| Crystal | Symmetry | Theory | Real part of the dielectric function at 633 nm | Imaginary permittivity ε″ at 633 nm |
|---|---|---|---|---|
| HoAu4 | I4/m | r2SCAN | -6.2 | 20 |
| rhombohedral ZnPtPdLa | R3m, no. 160 | r2SCAN | -6.1 | 14 |